Simulation summary

Formula	Space group	Functional	ΔHf [eV atom⁻¹]
K3Rb3Te4S2	P-62m	r2SCAN+rVV10	-1.01